BN (F-43m), temperature: 300 | DFT-r2SCAN | lattice contribution to the thermal conductivity at 300 K, maximized over direction (Boltzmann equation, r2SCAN functional): 849.73 W/(m·K) | κL (avg., isotopically pure, 300 K, r2SCAN-BTE): 1879.70 W/(m·K) | four-phonon contribution to the total scattering rate of heat-carrying phonons at 300 K (BTE, r2SCAN): 0.6 % | Λ50 at 300 K (phonon BTE, r2SCAN): 316.5 nm | a-axis lattice thermal conductivity at 300 K (r2SCAN, phonon BTE): 849.73 W/(m·K) | BTE-calculated b-direction phonon thermal conductivity κph at 300 K in r2SCAN: 849.73 W/(m·K) [measured: thermal conductivity 600 W/(m K) (cubic, 300 K)]
Al2Si2O7 (P-1), temperature: 300 | DFT-r2SCAN | lattice contribution to the thermal conductivity at 300 K, maximized over direction (Boltzmann equation, r2SCAN functional): 27.62 W/(m·K) | κL (avg., isotopically pure, 300 K, r2SCAN-BTE): 25.18 W/(m·K) | four-phonon contribution to the total scattering rate of heat-carrying phonons at 300 K (BTE, r2SCAN): 7.6 % | Λ50 at 300 K (phonon BTE, r2SCAN): 120.2 nm | a-axis lattice thermal conductivity at 300 K (r2SCAN, phonon BTE): 26.48 W/(m·K) | BTE-calculated b-direction phonon thermal conductivity κph at 300 K in r2SCAN: 22.25 W/(m·K)
Ge3SiO8 (Cmmm), temperature: 300 | DFT-r2SCAN | lattice contribution to the thermal conductivity at 300 K, maximized over direction (Boltzmann equation, r2SCAN functional): 47.58 W/(m·K) | κL (avg., isotopically pure, 300 K, r2SCAN-BTE): 41.26 W/(m·K) | four-phonon contribution to the total scattering rate of heat-carrying phonons at 300 K (BTE, r2SCAN): 2.3 % | Λ50 at 300 K (phonon BTE, r2SCAN): 72.3 nm | a-axis lattice thermal conductivity at 300 K (r2SCAN, phonon BTE): 37.04 W/(m·K) | BTE-calculated b-direction phonon thermal conductivity κph at 300 K in r2SCAN: 33.61 W/(m·K)
OsAsP (P2/m) | r²SCAN+rVV10 | lattice contribution to the thermal conductivity at 300 K, maximized over direction (Boltzmann equation, r2SCAN functional): 34.87 W/(m·K)
NaCaLuZn3O6 (P2_12_12_1), temperature: 300 | DFT-r2SCAN | lattice contribution to the thermal conductivity at 300 K, maximized over direction (Boltzmann equation, r2SCAN functional): 2.07 W/(m·K) | κL (avg., isotopically pure, 300 K, r2SCAN-BTE): 1.73 W/(m·K) | four-phonon contribution to the total scattering rate of heat-carrying phonons at 300 K (BTE, r2SCAN): 19.4 % | Λ50 at 300 K (phonon BTE, r2SCAN): 16.7 nm | a-axis lattice thermal conductivity at 300 K (r2SCAN, phonon BTE): 1.70 W/(m·K) | BTE-calculated b-direction phonon thermal conductivity κph at 300 K in r2SCAN: 2.07 W/(m·K)
LiIn4P3TeS (Imm2), temperature: 300 | r²SCAN+rVV10 | lattice contribution to the thermal conductivity at 300 K, maximized over direction (Boltzmann equation, r2SCAN functional): 15.81 W/(m·K) | κL (avg., isotopically pure, 300 K, r2SCAN-BTE): 11.56 W/(m·K) | four-phonon contribution to the total scattering rate of heat-carrying phonons at 300 K (BTE, r2SCAN): 22.0 % | Λ50 at 300 K (phonon BTE, r2SCAN): 84.3 nm | a-axis lattice thermal conductivity at 300 K (r2SCAN, phonon BTE): 14.56 W/(m·K) | BTE-calculated b-direction phonon thermal conductivity κph at 300 K in r2SCAN: 15.81 W/(m·K)
ordered W0.75Mo0.25S2 (P-6m2) | r²SCAN+rVV10 | lattice contribution to the thermal conductivity at 300 K, maximized over direction (Boltzmann equation, r2SCAN functional): 184.19 W/(m·K)
MgAl10O16 (R3m) | DFT-r2SCAN | lattice contribution to the thermal conductivity at 300 K, maximized over direction (Boltzmann equation, r2SCAN functional): 26.04 W/(m·K)
PoSe2 (P-3m1), temperature: 300 | r²SCAN+rVV10 | lattice contribution to the thermal conductivity at 300 K, maximized over direction (Boltzmann equation, r2SCAN functional): 6.30 W/(m·K) | κL (avg., isotopically pure, 300 K, r2SCAN-BTE): 4.75 W/(m·K) | four-phonon contribution to the total scattering rate of heat-carrying phonons at 300 K (BTE, r2SCAN): 8.7 % | Λ50 at 300 K (phonon BTE, r2SCAN): 36.7 nm | a-axis lattice thermal conductivity at 300 K (r2SCAN, phonon BTE): 6.30 W/(m·K) | BTE-calculated b-direction phonon thermal conductivity κph at 300 K in r2SCAN: 6.30 W/(m·K)
PKU-5 (Al4B6O15), temperature: 300 | DFT-r2SCAN | lattice contribution to the thermal conductivity at 300 K, maximized over direction (Boltzmann equation, r2SCAN functional): 23.15 W/(m·K) | κL (avg., isotopically pure, 300 K, r2SCAN-BTE): 15.02 W/(m·K) | four-phonon contribution to the total scattering rate of heat-carrying phonons at 300 K (BTE, r2SCAN): 4.5 % | Λ50 at 300 K (phonon BTE, r2SCAN): 78.6 nm | a-axis lattice thermal conductivity at 300 K (r2SCAN, phonon BTE): 10.85 W/(m·K) | BTE-calculated b-direction phonon thermal conductivity κph at 300 K in r2SCAN: 10.85 W/(m·K)
stannite Cu2ZnSiTe4 (I-42m), temperature: 300 | r²SCAN+rVV10 | lattice contribution to the thermal conductivity at 300 K, maximized over direction (Boltzmann equation, r2SCAN functional): 10.06 W/(m·K) | κL (avg., isotopically pure, 300 K, r2SCAN-BTE): 9.64 W/(m·K) | four-phonon contribution to the total scattering rate of heat-carrying phonons at 300 K (BTE, r2SCAN): 16.5 % | Λ50 at 300 K (phonon BTE, r2SCAN): 153.6 nm | a-axis lattice thermal conductivity at 300 K (r2SCAN, phonon BTE): 10.06 W/(m·K) | BTE-calculated b-direction phonon thermal conductivity κph at 300 K in r2SCAN: 10.06 W/(m·K)
wurtzite ZnO (P63mc) | DFT-r2SCAN | lattice contribution to the thermal conductivity at 300 K, maximized over direction (Boltzmann equation, r2SCAN functional): 52.90 W/(m·K)